DFT results

Compound; Symmetry; Theory; Effective density of valence states at 300 K [per cm³]; Distance to the next valence band of its spin [eV]; Distance to the valence top of the other spin [eV]
CoF8H2Na2; C2/m; r²SCAN+U; 7.1e+20; 0.00; 0.32
Ag2CaNpS4; I-4m2; r²SCAN; 5.5e+19; 0.01; 0.02
O8PuTh3; R-3m; r²SCAN; 5.7e+20; 0.12; 1.20
Cr2PuRb3Se6; C2/m; r²SCAN+rVV10; 1.1e+20; 0.05; 0.94
C8H20Br2CoO6; P-1; r²SCAN+rVV10; 4.7e+20; 0.08; 0.49
rruffite (Ca2Cu(AsO4)2·2H2O); -; r²SCAN; 7e+20; 0.00; 0.29
CuFeLa2O6; P2_1/c; r²SCAN+U; 2.9e+19; 0.00; 0.29
BiCo3F12Rb2; C2/m; r²SCAN+U; 5.5e+20; 0.08; 0.42